Simulation summary

barium disulfide (I4/mcm), T = 300 K by r2SCAN+rVV10 → κ_lat (a axis) 3.2 W/(m K), lattice contribution to the b-axis thermal conductivity 3.2 W/(m K), κph ∥ c 3.2 W/(m K)
Ca1 Ni1 O7 P2 (P-1), T = 600 K by r2SCAN+U → lattice component of thermal conductivity (κl) 1.5 W/(m K), lattice contribution to thermal conductivity in the isotopically pure limit 1.5 W/(m K), lattice thermal conductivity including grain-boundary scattering (100 nm grains) 1.5 W/(m K), lattice thermal diffusivity 0.49 mm²/s, constant-volume heat capacity 3.16 MJ/(m³ K), heat-capacity-weighted mean anharmonic linewidth relative to frequency (%) 6.5